r2SCAN run on monoclinic Au3PdLa [P21/m] finished: states at Fermi level with spin-orbit coupling = 0.35 per eV per atom